ZnCO3·5H2O [P-1]; r2SCAN+rVV10, harmonic, at constant volume; harmonic heat capacity CV at 298 K (r2SCAN): 238 J/(mol K)
Tl2NiAs4Se8 [P-1]; r2SCAN+rVV10, harmonic, at constant volume; harmonic heat capacity CV at 298 K (r2SCAN): 357 J/(mol K)